Simulation summary

At the r2SCAN level, tetragonal SrAu2Al2 (I4/mmm) shows a film strain on (001) diamond for the best lattice match with symmetry preserved of 15.7 %, a minimum coincidence cell area on a diamond(001) substrate for lattice mismatch up to 2% of 158 Å², a lattice mismatch strain with (001) diamond for the best simple match that retains symmetry of 15.7 % and a film strain on (001) diamond in the best-matching simple epitaxial relationship of 15.7 %.